Computed values

## C2/c Li3TaO4(001) on Fd-3m MgAl2O4(100)
r2SCAN+rVV10 with HSE06 band edges results
valence band offset (Li3TaO4 relative to MgAl2O4): 0.91 eV
conduction band offset (Li3TaO4 relative to MgAl2O4): -0.20 eV

## Y4Rh7As6 (Im-3m)
DFT (r2SCAN) results
remark: metallic, and in good metals electrons carry most of the heat
B/G ratio: 2.31
longitudinal speed of sound: 5.19 km/s
vt: 2.72 km/s
mean sound velocity vm: 3.04 km/s
Debye characteristic temperature: 351 K
κph,min: 0.89 W/m-K

## Ca4MnF10 (R-3m)
r2SCAN+U results
net magnetic moment μ: 0.0 μB per atom

## CaMg5As4 (P-3m1)
DFT (r2SCAN) results
ΔHf: -0.9 eV atom⁻¹

## MoCoRh5Ga (Pmmm)
SevenNet-l3i5 (machine-learned potential) results
compression modulus: 246 GPa

## CuAl5 (P4/mmm)
DFT (r2SCAN) results
ΔHf: -0.1 eV atom⁻¹

## BaMn2(PO4)2 (I41/acd)
r2SCAN+U shifted to the HSE06 gap results
direct absorption onset at α = 1 μm⁻¹: 5.90 eV
computed blueshift of the absorption onset from the bandgap: 0.48 eV
direct absorption onset at α = 10 μm⁻¹: 7.16 eV
direct absorption coefficient at 589 nm: 0.00 per μm
ideal solar cell efficiency η (thickness L = 0.5 μm, direct absorption): 0.0 %

## BaGaAlTe4 (P4/nbm), Si on Al's site, in the growth that favours it most
r2SCAN+rVV10 with HSE06 band edges results
formation energy E_f of the defect with charge +1 for a Fermi level at the top of the valence band: -0.66 eV
formation energy E_f of the defect with charge 0 for a Fermi level at the top of the valence band: 0.80 eV

## Zr3TiC2Se2 (P3m1)
DFT (r2SCAN) results
remark: metallic, and in good metals electrons carry most of the heat
B/G ratio: 1.43
longitudinal speed of sound: 6.84 km/s
vt: 4.11 km/s
mean sound velocity vm: 4.55 km/s
Debye characteristic temperature: 540 K
κph,min: 1.3 W/m-K

## K2Ca2Ge2O7 (P-31m)
r2SCAN with the gap of HSE06, with independent particles results
largest principal refractive index in the long-wavelength limit: 1.72
effective single-oscillator energy: 11.2 eV

## SrGa2O4 (P21), Cl on O's site, site 2a at 0.34 0.49 0.35, in the growth that favours it most
r2SCAN with HSE06 band edges results
formation energy E_f of the defect with charge +1 for a Fermi level at the top of the valence band: -1.64 eV
formation energy E_f of the defect with charge -1 for a Fermi level at the top of the valence band: 6.38 eV

## Rb2CsKAg4Se4 (C2/m)
PET-OMat-S (machine-learned potential) results
G_VRH: 14.36 GPa
Young's modulus E in the Hill approximation: 36.46 GPa
Poisson's ratio νH in the Hill approximation: 0.270
longitudinal wave velocity of the polycrystalline aggregate: 3.070 km/s
speed of sound (shear waves, polycrystal): 1.724 km/s
Debye temperature from elastic constants: 181.4 K